Calculated properties

r2SCAN+D3(BJ) run on rhombohedral Ga3InSe2Te2 in R3m, (0001)-plane biaxial strain: +0.5% finished: lowest optical phonon at the zone centre (negative if imaginary) = 18.22 cm⁻¹
DFT-r2SCAN run on tetragonal Cu2GaSe4Sr in I-42m finished: states at the Fermi level = 0.46 per eV per atom